Compound	Symmetry	Method	Result
cubic Lu4Ru7Ge6	Im-3m	r²SCAN	single-crystal elastic constant C11 270 GPa; single-crystal elastic constant C12 113 GPa; single-crystal elastic constant C44 91.7 GPa
tetragonal Ca4ZnO5	I4	r²SCAN	single-crystal elastic constant C16 13.0 GPa